Calculated properties

Q: What does PET-OMAD-S (machine-learned potential) give for HZO (HfZrO4) in #4?
A: The volume of the conventional unit cell (12 atoms) is 132.8 Å³ and the volume per atom is 11.06 Å³.

Q: What does PET-OMAD-S (machine-learned potential) give for monoclinic B2Al2NP3 in #5?
A: The volume of the conventional unit cell (16 atoms) is 210.8 Å³ and the volume per atom is 13.17 Å³.